Compound & Space group & System & Theory & Result \\
\hline
monoclinic MnTiSe$_{3}$ & P2$_{1}$/m, no. 11 & - & r2SCAN+rVV10 & shortest Ti–Se bond length 2.37 angstrom; shortest Mn–Se bond length 2.56 angstrom \\
cubic YNi$_{4}$Pt & F$\bar{4}$3m, no. 216 & - & DFT (r2SCAN) & real part of the relative permittivity at 633 nm -6.9; imaginary part of the dielectric function at 633 nm 22 \\
BaIn2I6 & R3 & wavelength: 400, thickness: 2000, diameter: 80, bias: 5, gap: HSE06, bands: semilocal & HSE06, with r2SCAN's spin-orbit correction & calculated energy gap of the photodiode's absorbing layer 2.96 eV \\
La2RuN3 & Immm & - & DFT (r2SCAN) & elastic constant C$_{44}$ 92.7 GPa; elastic constant C$_{55}$ 72.3 GPa; elastic constant C$_{66}$ 66.6 GPa \\